{"compound": "cubic PtZrGe", "space_group": "F4̄3m", "system": "calculated at 300 K", "method": "r²SCAN", "frequency below which phonons contribute 50% of κL [cm^-1]": 61, "frequency below which phonons contribute 90% of κL [cm^-1]": 127}
{"compound": "orthorhombic InZn₂PN₄", "space_group": "Pmn2₁", "system": "calculated at 300 K", "method": "r²SCAN", "frequency below which phonons contribute 50% of κL [cm^-1]": 63, "frequency below which phonons contribute 90% of κL [cm^-1]": 105}